Simulation summary

In2Pd2NiMg5 (space group P4/mbm) was studied in r2SCAN, where its In 5p orbital occupancy per atom equals 2.7 and its indium 5p band centre (filled states only, Fermi level at zero) equals -2.97 eV. Y2OSe2 (space group Pnma) was studied in r2SCAN, where its Y 4d orbital occupancy per atom equals 1.5, its band center ε_4d − E_VBM of occupied Y states equals -2.87 eV, its O 2p orbital occupancy per atom equals 4.9, its band center ε_2p − E_VBM of occupied O states equals -3.51 eV, its Se 4p orbital occupancy per atom equals 4.8 and its band center ε_4p − E_VBM of occupied Se states equals -1.81 eV. Within r2SCAN, La2Au4GaGe3 (space group P-4m2) is found to have a La 5d orbital occupancy per atom of 2.1, a lanthanum 5d band centre (filled states only, Fermi level at zero) of -2.69 eV, a La 4f orbital occupancy per atom of 0.2, a lanthanum 4f band centre (filled states only, Fermi level at zero) of -1.91 eV, an Au 5d orbital occupancy per atom of 9.5 and a gold 5d band centre (filled states only, Fermi level at zero) of -5.36 eV. Within r2SCAN, Ta2YSi2 (space group I4/mmm) is found to have an Y 4d orbital occupancy per atom of 2.1, an yttrium 4d band centre (filled states only, Fermi level at zero) of -2.71 eV, a Ta 5d orbital occupancy per atom of 4.1, a tantalum 5d band centre (filled states only, Fermi level at zero) of -2.25 eV, a Si 3p orbital occupancy per atom of 3.0 and a silicon 3p band centre (filled states only, Fermi level at zero) of -3.40 eV. Within r2SCAN+rVV10, CdHg2Se2S (space group Cmc2_1) is found to have a Hg 5d orbital occupancy per atom of 10, a band center ε_5d − E_VBM of occupied Hg states of -6.46 eV, a Cd 4d orbital occupancy per atom of 10, a band center ε_4d − E_VBM of occupied Cd states of -8.13 eV, a Se 4p orbital occupancy per atom of 5.0 and a band center ε_4p − E_VBM of occupied Se states of -2.30 eV. PdTiTeO6 (space group P-31c) was studied in r2SCAN, where its Te 5p orbital occupancy per atom equals 1.2, its band center ε_5p − E_VBM of occupied Te states equals -6.23 eV, its O 2p orbital occupancy per atom equals 4.9 and its band center ε_2p − E_VBM of occupied O states equals -3.37 eV. C32H34B2N4O4 (space group P-1) was studied in r2SCAN+rVV10, where its O 2p orbital occupancy per atom equals 4.9, its band center ε_2p − E_VBM of occupied O states equals -4.57 eV, its N 2p orbital occupancy per atom equals 3.4 and its band center ε_2p − E_VBM of occupied N states equals -4.12 eV. HfZr2Ni4P4 (space group Pm) was studied in r2SCAN, where its Hf 5d orbital occupancy per atom equals 3.2, its hafnium 5d band centre (filled states only, Fermi level at zero) equals -3.52 eV, its Zr 4d orbital occupancy per atom equals 3.2, its zirconium 4d band centre (filled states only, Fermi level at zero) equals -3.31 eV, its Ni 3d orbital occupancy per atom equals 8.9 and its nickel 3d band centre (filled states only, Fermi level at zero) equals -2.52 eV. C17H15BF2N2O2 (space group P-1) was studied in r2SCAN+rVV10, where its O 2p orbital occupancy per atom equals 4.3, its band center ε_2p − E_VBM of occupied O states equals -5.05 eV, its N 2p orbital occupancy per atom equals 3.3, its band center ε_2p − E_VBM of occupied N states equals -5.14 eV, its F 2p orbital occupancy per atom equals 5.5 and its band center ε_2p − E_VBM of occupied F states equals -5.45 eV. C9H6F3N (space group P2_1/c) was studied in r2SCAN+rVV10, where its C 2p orbital occupancy per atom equals 2.7, its band center ε_2p − E_VBM of occupied C states equals -4.37 eV, its H 1s orbital occupancy per atom equals 0.7, its band center ε_1s − E_VBM of occupied H states equals -4.97 eV, its N 2p orbital occupancy per atom equals 3.5 and its band center ε_2p − E_VBM of occupied N states equals -2.43 eV. Within r2SCAN, Bi2Co2Hf7 (space group Imm2) is found to have a Bi 6p orbital occupancy per atom of 3.6 and a bismuth 6p band centre (filled states only, Fermi level at zero) of -3.46 eV. Within r2SCAN, SrCeAs2O8 (space group I-4) is found to have a Ce 5d orbital occupancy per atom of 1.3, a band center ε_5d − E_VBM of occupied Ce states of -3.16 eV, a Ce 4f orbital occupancy per atom of 0.8, a band center ε_4f − E_VBM of occupied Ce states of -1.26 eV, an As 4s orbital occupancy per atom of 0.6 and a band center ε_4s − E_VBM of occupied As states of -7.89 eV. Within r2SCAN, Ga2PdCa3 (space group Pnma) is found to have a Pd 4d orbital occupancy per atom of 9.5, a palladium 4d band centre (filled states only, Fermi level at zero) of -3.29 eV, a Ga 4s orbital occupancy per atom of 1.6, a gallium 4s band centre (filled states only, Fermi level at zero) of -5.99 eV, a Ga 4p orbital occupancy per atom of 2.9 and a gallium 4p band centre (filled states only, Fermi level at zero) of -1.47 eV. Within r2SCAN+rVV10, ScPSe2S2 (space group P-1) is found to have a Sc 3d orbital occupancy per atom of 1.6, a band center ε_3d − E_VBM of occupied Sc states of -2.59 eV, a P 3p orbital occupancy per atom of 2.9, a Se 4p orbital occupancy per atom of 4.4, a band center ε_4p − E_VBM of occupied Se states of -2.33 eV and a S 3p orbital occupancy per atom of 4.6. Ce2RbBr6 (space group C2/c) was studied in r2SCAN+U, where its Br 4p orbital occupancy per atom equals 5.4 and its band center ε_4p − E_VBM of occupied Br states equals -5.19 eV. Within r2SCAN, Pt5Ni6Ge (space group Immm) is found to have a Ge 4p orbital occupancy per atom of 3.0 and a germanium 4p band centre (filled states only, Fermi level at zero) of -5.00 eV. Within r2SCAN, Ni9AlSb2 (space group P4/mmm) is found to have a Ni 3d orbital occupancy per atom of 8.9, a nickel 3d band centre (filled states only, Fermi level at zero) of -2.03 eV, an Al 3p orbital occupancy per atom of 2.4, an aluminum 3p band centre (filled states only, Fermi level at zero) of -4.31 eV, a Sb 5s orbital occupancy per atom of 1.6 and an antimony 5s band centre (filled states only, Fermi level at zero) of -11.08 eV. GaY2Si (space group P2_1/m) was studied in r2SCAN, where its Si 3p orbital occupancy per atom equals 3.0 and its silicon 3p band centre (filled states only, Fermi level at zero) equals -2.53 eV. Within r2SCAN, WScC2 (space group R-3m) is found to have a Sc 3d orbital occupancy per atom of 1.9, a W 5d orbital occupancy per atom of 4.5, a C 2p orbital occupancy per atom of 3.4 and a carbon 2p band centre (filled states only, Fermi level at zero) of -3.88 eV. Within r2SCAN, RuLa3C4 (space group C2/m) is found to have a La 5d orbital occupancy per atom of 1.9, a lanthanum 5d band centre (filled states only, Fermi level at zero) of -2.63 eV, a La 4f orbital occupancy per atom of 0.2, a lanthanum 4f band centre (filled states only, Fermi level at zero) of -2.03 eV, a Ru 4d orbital occupancy per atom of 7.2 and a ruthenium 4d band centre (filled states only, Fermi level at zero) of -2.17 eV. SnAl2Au8 (space group C2/m) was studied in r2SCAN, where its Au 5d orbital occupancy per atom equals 9.7, its gold 5d band centre (filled states only, Fermi level at zero) equals -5.06 eV, its Al 3p orbital occupancy per atom equals 2.5, its aluminum 3p band centre (filled states only, Fermi level at zero) equals -4.70 eV, its Sn 5s orbital occupancy per atom equals 1.7 and its tin 5s band centre (filled states only, Fermi level at zero) equals -7.27 eV. Within r2SCAN, GaCu (space group C2/m) is found to have a Cu 3d orbital occupancy per atom of 9.7, a copper 3d band centre (filled states only, Fermi level at zero) of -3.69 eV, a Ga 4s orbital occupancy per atom of 1.2, a gallium 4s band centre (filled states only, Fermi level at zero) of -6.83 eV, a Ga 4p orbital occupancy per atom of 2.4 and a gallium 4p band centre (filled states only, Fermi level at zero) of -4.21 eV. Zn7O12As2 (space group Imma) was studied in r2SCAN, where its Zn 3d orbital occupancy per atom equals 9.9, its band center ε_3d − E_VBM of occupied Zn states equals -5.08 eV, its As 4s orbital occupancy per atom equals 0.6, its band center ε_4s − E_VBM of occupied As states equals -10.50 eV, its As 4p orbital occupancy per atom equals 1.2 and its band center ε_4p − E_VBM of occupied As states equals -6.57 eV. RuC4O4F6 (space group P-1) was studied in r2SCAN+rVV10, where its F 2p orbital occupancy per atom equals 5.0 and its band center ε_2p − E_VBM of occupied F states equals -7.23 eV. Within r2SCAN, RhVP (space group Pnma) is found to have a V 3d orbital occupancy per atom of 3.9, a band center ε_3d − E_VBM of occupied V states of -1.88 eV, a Rh 4d orbital occupancy per atom of 8.2, a band center ε_4d − E_VBM of occupied Rh states of -3.74 eV, a P 3p orbital occupancy per atom of 3.6 and a band center ε_3p − E_VBM of occupied P states of -5.40 eV. Within r2SCAN+U+rVV10, FeTlCl5 (space group P-1) is found to have a Tl 6s orbital occupancy per atom of 1.5, a band center ε_6s − E_VBM of occupied Tl states of -3.69 eV, a Tl 6p orbital occupancy per atom of 1.0, a Fe 3d orbital occupancy per atom of 5.8, a band center ε_3d − E_VBM of occupied Fe states of -5.36 eV and a Cl 3p orbital occupancy per atom of 5.5. Within r2SCAN+U, Ge2W9O27 (space group Cm) is found to have a Ge 4s orbital occupancy per atom of 1.6, a germanium 4s band centre (filled states only, Fermi level at zero) of -6.75 eV, a Ge 4p orbital occupancy per atom of 1.1, a germanium 4p band centre (filled states only, Fermi level at zero) of -4.89 eV, a W 5d orbital occupancy per atom of 3.1 and a tungsten 5d band centre (filled states only, Fermi level at zero) of -6.38 eV. Within r2SCAN+U, Cu2Eu2CaO6 (space group C2/c) is found to have an O 2p orbital occupancy per atom of 5.0 and an oxygen 2p band centre (filled states only, Fermi level at zero) of -2.82 eV. Sb2As (space group C2/m) was studied in r2SCAN+rVV10, where its Sb 5s orbital occupancy per atom equals 1.8, its antimony 5s band centre (filled states only, Fermi level at zero) equals -9.25 eV, its Sb 5p orbital occupancy per atom equals 3.1, its antimony 5p band centre (filled states only, Fermi level at zero) equals -3.48 eV, its As 4s orbital occupancy per atom equals 1.8 and its arsenic 4s band centre (filled states only, Fermi level at zero) equals -10.87 eV. NbVMo2 (space group Pmma) was studied in r2SCAN, where its Nb 4d orbital occupancy per atom equals 4.2, its niobium 4d band centre (filled states only, Fermi level at zero) equals -2.22 eV, its V 3d orbital occupancy per atom equals 3.8, its vanadium 3d band centre (filled states only, Fermi level at zero) equals -1.57 eV, its Mo 4d orbital occupancy per atom equals 5.3 and its molybdenum 4d band centre (filled states only, Fermi level at zero) equals -2.10 eV. Within r2SCAN, Ga2PtHf2 (space group P4/mbm) is found to have a Hf 5d orbital occupancy per atom of 3.0, a hafnium 5d band centre (filled states only, Fermi level at zero) of -2.33 eV, a Pt 5d orbital occupancy per atom of 8.8, a platinum 5d band centre (filled states only, Fermi level at zero) of -3.86 eV, a Ga 4s orbital occupancy per atom of 1.0 and a gallium 4s band centre (filled states only, Fermi level at zero) of -7.46 eV. AmAl3LaO7 (space group P2_1) was studied in r2SCAN, where its La 5d orbital occupancy per atom equals 1.1, its band center ε_5d − E_VBM of occupied La states equals -6.60 eV, its La 4f orbital occupancy per atom equals 0.2, its band center ε_4f − E_VBM of occupied La states equals -5.58 eV, its Al 3p orbital occupancy per atom equals 0.7 and its band center ε_3p − E_VBM of occupied Al states equals -7.38 eV.